Simulation summary

Formula & Symmetry & Functional & Remark & Total spin moment [μB per formula unit] \\
\hline
Fe3 Mn2 Ni7 & No. 69 & DFT-PBEsol & another spin order may be lower & 17.49 \\
TlCu3S2 & R-3m & DFT-HSE06 & - & 0.00 \\
Co2 Li1 Rh1 & No. 123 & DFT-r2SCAN & - & 4.81 \\
La2 Pt3 Rh1 Si4 & No. 115 & DFT-r2SCAN & - & 0.36 \\
Al1 In1 O4 Zn1 & No. 10 & r2SCAN+rVV10 & - & 0.00 \\
Cr1 Mg1 O4 Zn1 & No. 95 & DFT-r2SCAN & another spin order may be lower & 2.00 \\
LuHTe & Pnma & r2SCAN+rVV10 & - & 0.00 \\
F10 Mn1 Sr4 & No. 87 & r2SCAN+U & - & 5.00 \\
Au1 F5 Pd1 & No. 8 & DFT-r2SCAN & - & 0.00 \\
Fe1 O4 W1 & No. 2 & optPBE-vdW & other calculations of this phase find no net moment & 4.00 \\
Ta1 Ti1 & No. 221 & DFT-PBE & - & 0.00 \\
Li2UN2 & P-3m1 & DFT-r2SCAN & other calculations of this phase find no net moment & 2.0 \\
Co3 Na1 O6 & No. 12 & DFT-PBEsol & the magnetic order is undecided & 0.00 \\
Gd1 H5 Y2 & No. 119 & DFT-r2SCAN & - & 0.00 \\
HfMnB4 & Cmmm & DFT-r2SCAN & - & 0.00 \\
Hg1 Rh4 Y3 & No. 166 & DFT-r2SCAN & - & 0.00 \\
Al4 Fe1 Li1 O8 & No. 216 & r2SCAN+U & - & 0.00 \\
Al3 B6 Mo4 Tb2 & No. 166 & DFT-PBE & 4f moments left out & 0.00 \\
6H-CsMnF3 & - & r2SCAN+U & - & 0.00 \\
Cd1 Cl1 H1 O1 & No. 164 & DFT-r2SCAN & - & 0.00 \\
Hf3 K1 N4 & No. 166 & r2SCAN+rVV10 & - & 0.00 \\
Cu1 Ni3 & No. 166 & DFT-r2SCAN & the magnetic order is undecided & 2.11 \\
Fe1 Ni1 & No. 187 & RPBE & - & 3.18 \\
Na1 Se8 Tl2 U3 & No. 160 & r2SCAN+rVV10 & - & 5.00 \\
LuSnSbO6 & P312 & DFT-r2SCAN & - & 0.00 \\
Ca3MgPt8 & R-3m & DFT-r2SCAN & - & 0.00 \\
Ga1 O8 P1 V2 & No. 12 & DFT-r2SCAN & another spin order may be lower & 2.00 \\
NaAlI4 & Pnma & r2SCAN+rVV10 & - & 0.00 \\
Cr1 Mg1 S4 Sc1 & No. 74 & DFT-r2SCAN & - & 0.00 \\
Ag1 Gd1 Sn1 & No. 186 & DFT-r2SCAN & - & 0.00 \\
Ir2 O6 Sr1 & No. 162 & DFT-r2SCAN & other calculations of this phase find no net moment & 2.11 \\
Na2MnTeO6 & P21/c & DFT-PBE & - & 3.0 \\